Simulation summary

Within r²SCAN+rVV10, LaThN2I (P2_1/m, #11) is found to have a calculated volume deformation potential of the minimum direct band gap of 3.26 eV and a B of 48.7 GPa. Ca2BiSbO6 (R3) was studied in r²SCAN, where its calculated volume deformation potential of the minimum direct band gap equals -1.57 eV and its B equals 116 GPa. KNaNbOF5 (Pna2_1, #33) was studied in r²SCAN, where its calculated volume deformation potential of the minimum direct band gap equals 0.07 eV and its B equals 29.7 GPa. Within r²SCAN, AgAlSiS4 (I-4, #82) is found to have a calculated volume deformation potential of the minimum direct band gap of 1.35 eV and a B of 43.8 GPa.